compound & symmetry & functional & ρλ product along the least favorable axis [×10⁻¹⁶ Ω m²] & transport spin polarization [%] \\
\hline
monoclinic Ca$_{6}$Sb$_{2}$PS & P2$_{1}$/c & r2SCAN+rVV10 & 215 & 99 \\